{"compound": "monoclinic MoO2(010)/trigonal MgO2H2(0001)", "method": "r²SCAN+rVV10", "shortest interatomic distance across the interface [Å]": 1.97, "interface dipole (ID) [eV]": 1.65}
{"compound": "cubic HfN(100)/tetragonal HgCdTe2(001) [zincblende (100)]", "method": "r²SCAN+rVV10", "shortest interatomic distance across the interface [Å]": 2.80, "interface dipole (ID) [eV]": -2.14}